First-principles data

When beta-cobalt metal is calculated with DFT (LDA) (remark: doubtful), the unit-cell volume is 38.34 Å³, the number of atoms in the cell is 4 and the volume per atom is 9.585 Å³. We ran DFT (PBEsol) on PbFCl-type barium hydride chloride and found that its volume of the conventional unit cell (6 atoms) is 133.2 Å³ and its volume per atom is 22.20 Å³. We ran GFN1-xTB (tight binding) on AlB₃P₄ [#215] and found that its unit cell volume (8 atoms) is 114.7 Å³ and its volume per atom is 14.33 Å³. When galena (PbS) [Fm-3m] is calculated with DFT (LDA), the unit cell volume (8 atoms) is 201.6 Å³. When Zn₅In₂TeSe₇ [#8] is calculated with DFT (r2SCAN), the volume of the conventional unit cell is 765.9 Å³ and the number of atoms in the cell is 30. We ran DFT (r2SCAN) on CrGa₂ [#123] and found that its volume of the conventional unit cell (Z = 1) is 51.42 Å³ and its volume per atom is 17.14 Å³. We ran DFT (PBE) on Sn2Sb2Se5 [Cm] and found that its conventional cell volume (18 atoms) is 527.0 Å³. We ran MACE-MPA-0 (machine-learned potential) on Ba₄Cd₂Bi₃As [#8] and found that its volume of the unit cell is 786.4 Å³ and its number of formula units Z is 2. When CaGaSn [#194] is calculated with OFR2, the cell volume (Z = 4) is 297.0 Å³. We ran DFT (LDA) on NpCo2 [Fd-3m] (remark: doubtful) and found that its cell volume V (Z = 8) is 302.1 Å³. We ran PET-OMAD-S (machine-learned potential) on CsCa₄As₃ [#123] and found that its cell volume (8 atoms) is 276.1 Å³. We ran MACE-MPA-0 (machine-learned potential) on NiPtPd4Tl2 [Cmmm] and found that its volume of the conventional unit cell is 268.9 Å³ and its number of atoms in the cell is 16. When C8H4IMnO3 [P212121] is calculated with r²SCAN+rVV10, the unit cell volume is 896.9 Å³ and the number of atoms in the cell is 68. We ran DFT (LDA) on CoNiIrSi6 [Imm2] and found that its conventional cell volume is 240.6 Å³ and its number of atoms in the cell is 18. We ran r²SCAN+rVV10 on LiZnGaSi₃S₃ [#10] and found that its cell volume is 1429 Å³ and its number of atoms in the cell is 72. When KHg₂RhCl₈ [#2] is calculated with r²SCAN+rVV10, the unit cell volume (12 atoms) is 303.8 Å³. When La4Pt3Au [Pmm2] is calculated with DFT (LDA), the volume of the conventional unit cell is 194.1 Å³, the number of formula units Z is 1 and the volume per atom is 24.26 Å³. We ran MACE-MPA-0 (machine-learned potential) on In4AuSb5 [Imm2] and found that its unit-cell volume (Z = 2) is 695.0 Å³ and its volume per atom is 34.75 Å³. We ran vdW-DF-cx on Sc₄CGa₂ [#139] and found that its unit cell volume (Z = 2) is 266.7 Å³. We ran rVV10 on ordered SnTe₀.₂₅S₁.₇₅ [#156] and found that its unit cell volume (12 atoms) is 300.0 Å³. We ran r²SCAN+rVV10 on K₂EuGeSe₅ [#14] and found that its cell volume V (Z = 4) is 1022 Å³. We ran hybrid DFT (HSE06) on ordered SnSe₀.₅S₀.₅ [#141] and found that its cell volume is 414.3 Å³ and its number of atoms in the cell is 16. When YbGa [#221] is calculated with DFT (r2SCAN), the conventional cell volume (Z = 1) is 45.16 Å³. We ran MS1 on VPd₂Ag [#123] and found that its conventional cell volume (Z = 1) is 59.13 Å³.